At the r2SCAN+U level, ZnFe3(P2O7)2 [#14] shows a number of 2p electrons per oxygen atom in filled states of 4.9 and a centre of gravity of the occupied O 2p states with respect to the top of the valence band of -4.84 eV. According to r2SCAN+rVV10 shifted to the HSE06 gap, C18H12CuKN2O2 [#2] has a calculated E_onset − Eg of 0.04 eV, an optical absorption edge at 10 μm⁻¹ (direct transitions only) of 2.35 eV, a direct absorption coefficient at 589 nm of 0.00 per μm and a theoretical maximum power conversion efficiency of a 0.5 μm thick solar cell from direct absorption of 15.2 %.